ZrIr7 (Fm-3m) was studied in GFN1-xTB (tight binding), where its cell volume V (Z = 4) equals 526.3 Å³.
ZnCrN2 (P63mc) was studied in WC, where its conventional cell volume equals 73.11 Å³ and its number of formula units Z equals 2.
Sc2NiZn (Amm2) was studied in HSE, where its cell volume V equals 143.4 Å³ and its number of atoms in the cell equals 8.
TiTaHfAl5 (P4/mmm) was studied in AM05, where its volume of the conventional unit cell (Z = 1) equals 131.3 Å³.
Within PET-OMat-S (machine-learned potential), TiTaCSi (R3m) is found to have a volume of the conventional unit cell (hexagonal axes) of 163.1 Å³ and a number of atoms in the cell of 12.
Within PET-OMat-S (machine-learned potential), BaAuCu (P-6m2) is found to have a unit cell volume (Z = 1) of 81.68 Å³.
Ca2Hf7O16 (R-3) was studied in r²SCAN, where its conventional cell volume (hexagonal axes, 75 atoms) equals 913.5 Å³.
Within r²SCAN, BaGe2O5 (barium digermanate) (Cmce) is found to have a conventional cell volume (Z = 8) of 786.6 Å³.